First-principles data

compound; space group; system; theory; result
Sb₂Ga₂PAs₃; Pmm2; -; MS-B86bl; density of states within about 0.2 eV of the Fermi energy 0.467 states/eV per atom
Co₂Pt₆Ni; Fmmm; -; DFT-r2SCAN; "density of states within about 0.2 eV of the Fermi energy 0.734 states/eV per atom; DOS spin polarization near EF -51.86 %; highest spin magnetic moment among all atomic sites 2.237 μ_B"
Hf₃Ru₂Ni; P4/mmm; -; r2SCAN+rVV10; density of states within about 0.2 eV of the Fermi energy 0.647 states/eV per atom
HfZrGa; P6₃/mmc; -; r2SCAN+rVV10; density of states within about 0.2 eV of the Fermi energy 0.866 states/eV per atom
V₂WS₄Te₂; P3m1; -; r2SCAN+D3(BJ); "density of states within about 0.2 eV of the Fermi energy 0.309 states/eV per atom; DOS spin polarization near EF -4.69 %; highest spin magnetic moment among all atomic sites 1.074 μ_B"
ZrMoSe₃Te; P3m1; -; DFT (LDA); density of states within about 0.2 eV of the Fermi energy 0.573 states/eV per atom
MgPd4Ag4; I4/mmm; -1.5% biaxial strain in the (110) plane; DFT-PBEsol; "density of states within about 0.2 eV of the Fermi energy 0.364 states/eV per atom; strain energy Es 3.156 meV per atom; average in-plane stress (tensile positive) -2.317 GPa"
Sc₂AsSe; R3̄m; -; DFT (LDA); "density of states within about 0.2 eV of the Fermi energy 0.402 states/eV per atom; mean Fermi velocity ⟨vF⟩ 5.908 10⁵ m/s"
ZrIrCuZn; I4̄m2; in the ZrIrPtZn lattice; r2SCAN+D3(BJ); "density of states within about 0.2 eV of the Fermi energy 0.567 states/eV per atom; mean Fermi velocity ⟨vF⟩ 3.301 10⁵ m/s"
ZrMnGe; I4/mmm; +0.75% uniaxial strain along [001]; SCAN; "density of states within about 0.2 eV of the Fermi energy 0.729 states/eV per atom; DOS spin polarization near EF -31.53 %; highest spin magnetic moment among all atomic sites 2.684 μ_B"
Zr2Ir2Zn; P4/mbm; -; DFT-PBEsol; density of states within about 0.2 eV of the Fermi energy 0.836 states/eV per atom
PdAu3Sn6; P21/c; (001) surface, 14.4 Å film; DFT-r2SCAN; density of states within about 0.2 eV of the Fermi energy 0.386 states/eV per atom